Calculated properties

With r2SCAN+rVV10, we obtain for TiAl (titanium monoaluminide) (Pnma) (remark: doubtful: it includes the strain energy of another functional's geometry) a relative energy E_rel (reference: P4/mmm structure) of 24.58 meV/atom.

With MS0, we obtain for SrTa2O6 (strontium metatantalate) (P-31m) a relative energy E_rel (reference: P4/mmm structure) of -2.88 meV/atom.